DFT results

Task: estimate the GGA-PBE result for PbSi₂N₄ (Cc).
Answer: unit cell volume 342.3 Å³ and number of atoms in the cell 28